First-principles data

DFT-HSE06 run on alpha-Al2O3 in R-3c, N–Si defect pair (N(O)–Si(Al)) finished: metastable charge-state transition level (−/0) referenced to the VBM = 7.76 eV, metastable charge-state transition level (−/0) under the CBM = 0.35 eV, metastable charge-state transition level (2−/−) referenced to the VBM = 6.81 eV, metastable charge-state transition level (2−/−) under the CBM = 1.30 eV
DFT-r2SCAN run on monoclinic O2Zr in P21/c, Ge–F defect pair (Ge(Zr)–F(i)) (remark: Ge_Zr–F_i can rearrange into a lower defect) finished: metastable charge-state transition level (0/+) referenced to the VBM = -0.41 eV, metastable charge-state transition level (2−/−) referenced to the VBM = 3.52 eV, metastable charge-state transition level (3−/2−) referenced to the VBM = 2.86 eV